First-principles data

calcium carbide (I4/mmm, no. 139), N-on-C substitution (NC) | r2SCAN with HSE06 band edges | (0/+1) CTL above the VBM 2.54 eV | (0/+1) CTL below the CBM 0.07 eV
Sn1 Te3 Y4 (Cmmm, no. 65) | r2SCAN+rVV10 | number of electrons in occupied 5s states per Te atom 1.6 | occupied Te 5s band center relative to the Fermi level -12.77 eV | number of electrons in occupied 5p states per Te atom 4.5 | occupied Te 5p band center relative to the Fermi level -4.44 eV